Calculated properties

PtGe (P63/mmc) by SevenNet-0 (machine-learned potential) → volume of the conventional unit cell (4 atoms) 71.50 Å³
tetragonal MoRuCu (I4mm) by DFT-r2SCAN → unit cell volume (Z = 2) 81.93 Å³
InGaAl2SiO8 (Cm) by PBE+D3 → unit-cell volume (26 atoms) 276.8 Å³
Cs2Rb2ZnBi2 (R-3m) by PET-MAD-S 1.6 (machine-learned potential) → unit cell volume (hexagonal axes) 1125 Å³, number of formula units Z 3
ZrSi4C5 (I-4) by DFT-PBEsol → volume of the unit cell 227.7 Å³, number of atoms in the cell 20, volume per atom 11.38 Å³
Ba2SnO2S2 (P21/m) by DFT-PBEsol → unit cell volume (Z = 2) 317.8 Å³
tetragonal PtPdCuGa (P4mm) by r2SCAN+SOC → volume of the unit cell 55.38 Å³, number of formula units Z 1
rhombohedral Pt2AgCd (R-3m) by r2SCAN+rVV10 → volume of the unit cell (hexagonal axes, Z = 3) 195.2 Å³
CaMg2Hf9P3 (P-3m1) by DFT-r2SCAN → unit cell volume (15 atoms) 344.4 Å³, volume per atom 22.96 Å³
hexagonal SrLa (P-6m2) by DFT (LDA) → unit cell volume 78.10 Å³, number of formula units Z 1
C15 ZrZn2 (Fd-3m) by PET-OMat-S (machine-learned potential) → unit-cell volume (24 atoms) 406.9 Å³
tetragonal TaRhNiAu (I-4m2) by MACE-MPA-0 (machine-learned potential) → unit cell volume 119.5 Å³, number of formula units Z 2, volume per atom 14.94 Å³
tetragonal Ta2MnCo5B2 (P4/mbm) by DFT-PBE → volume of the unit cell (20 atoms) 219.4 Å³
orthorhombic CaAg2SiS4 (I222) by DFT-PBEsol → unit-cell volume 326.0 Å³, number of atoms in the cell 16
monoclinic AcCuS2 (P21/c) by DFT-r2SCAN → unit cell volume 366.2 Å³, number of atoms in the cell 16
tetragonal BaSc2O2 (I4/mmm) by DFT (LDA) → unit cell volume (10 atoms) 226.7 Å³, volume per atom 22.67 Å³
rhombohedral Bi3AsTe6 (R3m) by r2SCAN+D4 → unit-cell volume (hexagonal axes) 1006 Å³, number of atoms in the cell 30
rhombohedral HgZn4S5 (R3m) by SevenNet-0 (machine-learned potential) → cell volume V (hexagonal axes) 644.0 Å³, number of formula units Z 3
trigonal Zr2CN (P3m1) by r2SCAN+SOC → unit cell volume 151.0 Å³, number of atoms in the cell 12, volume per atom 12.59 Å³
tetragonal Bi2HgO6 (P42/mnm) by DFT-r2SCAN → unit cell volume (Z = 2) 256.5 Å³
cubic IrRu (Pm-3m) by DFT-PBEsol → unit cell volume (2 atoms) 28.36 Å³
trigonal W4Nb5 (P-3m1) by PET-MAD-S 1.6 (machine-learned potential) → conventional cell volume 154.4 Å³, number of atoms in the cell 9
rhombohedral RbAsF6 (R-3) by r2SCAN+rVV10+SOC → unit cell volume (hexagonal axes, 24 atoms) 343.5 Å³
YNiIn (Pnma) by DFT-PBEsol → volume of the unit cell 234.4 Å³, number of atoms in the cell 12